* HgMgTe (Hg fraction 0.257) (space group No. 216), random-alloy phase: r2SCAN+rVV10 E_mix 8.3 meV/atom, mixing enthalpy interaction parameter 0.086 eV per shared site, ρ 4.86 g/cm³, unit-cell volume increase over the Vegard value -0.1 %